DFT results

Ba2Zn2O2SeTe (P3m1, #156) by DFT-PBEsol => C13 30.22 GPa, C33 71.73 GPa, C44 24.17 GPa, Hill-averaged Poisson ratio 0.299, polycrystalline longitudinal elastic wave velocity vl 3.846 km/s, transverse acoustic velocity vT in polycrystalline form 2.059 km/s
C12H12CdN4O5S (P-1) by r2SCAN+rVV10 => linear pressure coefficient of Eg -100 meV/GPa, computed volume deformation potential of the band gap aV 1.40 eV, computed slope of the minimum direct gap vs. ln(V/V0) 1.40 eV, inverse volume compressibility 14.0 GPa